zinc-blende indium(III) nitride by GFN1-xTB (tight binding) => unit cell volume 139.3 Å³, number of formula units Z 4, volume per atom 17.41 Å³
MoRu2Ni (P-6m2) by HSEsol => cell volume (Z = 1) 51.83 Å³, volume per atom 12.96 Å³